[r2SCAN+rVV10] RhMo2Te4 in P1, no. 1: calculated least direct gap = 0.26 eV
[B3LYP] CsCuS6 in P-1, no. 2 (remark: it relaxed far from the starting structure): calculated least direct gap = 3.01 eV [measured: band gap = 2.2 eV]
[HSE06 hybrid DFT] InGaAs2 in Pna21: calculated least direct gap = 0.90 eV [measured: Ga0.5In0.5As (alloy, F-43m): band gap = 0.72 eV (polycrystal, 300 K, direct, n = 5e16 to 2.5e18 cm-3, photoconductivity)]
[HSE06 hybrid DFT] Mg2InSbN4 in Pc, no. 7: calculated least direct gap = 2.34 eV